Simulation summary

| compound | symmetry | method | wire-grid polarization extinction ratio (PER) at 365 nm [dB] | TM transmittance of the wire grid at 365 nm [%] |
|---|---|---|---|---|
| SrRh<sub>2</sub>B<sub>2</sub> | Fddd, No. 70 | Meep, on r2SCAN | 21.7 | 65 |